Compound & Space group & Method & Reflectance trough wavelength [nm] & Reflectivity at the dip [%] \\
\hline
Y-Fe-Al compound Y6FeAl2 & P-62m, hexagonal & r2SCAN meta-GGA & 520 & 40 \\
TiMo8 & I4/mmm & r2SCAN meta-GGA & 410 & 55 \\
Ca-Ni-Ga compound CaNiGa2 & Cmcm, orthorhombic & r2SCAN meta-GGA & 480 & 43 \\
Sr2ScRh4Sn3 & P-4m2 & r2SCAN meta-GGA & 620 & 46 \\
LaPd7As2 & I4/mmm & r2SCAN meta-GGA & 670 & 44 \\
ordered LaGa3.5Al0.5 & P-4m2, tetragonal & r2SCAN meta-GGA & 510 & 61 \\
europium copper phosphide Eu2Cu6P5 & I4/mmm, tetragonal & r2SCAN meta-GGA & 720 & 36 \\
LaIrGeN & P4/nmm, tetragonal & r2SCAN meta-GGA & 620 & 30 \\